First-principles data

Within DFT (r2SCAN), CaNi4B4 (P42/n) is found to have a unit cell volume (Z = 2) of 186.8 Å³.